DFT results

At the DFT-r2SCAN level, SrHe$_{2}$TiF$_{6}$ in Fm-3m shows a unit cell volume of 630.9 Å³ and a number of atoms in the cell of 40.